Simulation summary

We ran r²SCAN on Bi1 Na2 Nb1 O6 (space group R-3) and found that its crystallographic density Dx is 5.45 g/cm3, its energy above the convex hull of competing phases is 12 meV per atom and its cohesive energy is 4.79 eV atom⁻¹.

We ran r²SCAN+rVV10 on Ag1 Br1 Cl3 Tl2 (space group Amm2) and found that its electron effective mass mn* (density of states) is 8.3 m₀, its CB effective density of states at room temperature is 6e+20 per cm³, its energy offset of the next same-spin conduction band is 2.80 eV, its mh* is 0.53 m₀, its hole density-of-states effective mass is 0.51 m₀ and its valence-band effective DOS at room temperature is 9.2e+18 per cm³.